Calculated properties

| crystal | symmetry | theory | result |
|---|---|---|---|
| SnZn₃SSe₃ | P3m1, No. 156 | MACE-MPA-0 (machine-learned potential) | unit cell volume (8 atoms) 203.6 Å³ |
| Co₁₂Cu₃Pd | P6̄m2, No. 187 | PBEsol | unit cell volume (Z = 1) 173.1 Å³ |